[HSE] ZrHf3O8 in P1: cell volume = 134.0 Å³, number of formula units Z = 1
[r²SCAN] Ag4CuPd7 in P-3m1: volume of the conventional unit cell = 184.2 Å³, number of formula units Z = 1
[r²SCAN] Ga2AlAg3S6 in P31c: unit cell volume (Z = 2) = 448.0 Å³
[r²SCAN] Na4BiNb3O12 in R-3: volume of the conventional unit cell (hexagonal axes, 120 atoms) = 1586 Å³
[GGA-PBEsol] Pt2Ge in I4/mmm: unit cell volume = 98.49 Å³, number of formula units Z = 2
[GGA-PBEsol] Ra2Zn4AsP3 in Amm2: volume of the conventional unit cell (20 atoms) = 433.9 Å³
[r²SCAN] Au2Na8Te5Cl30 in P-1: cell volume V (45 atoms) = 1285 Å³
[r2SCAN+rVV10] Ta3S2 in I4/mmm: unit cell volume (10 atoms) = 173.1 Å³, volume per atom = 17.31 Å³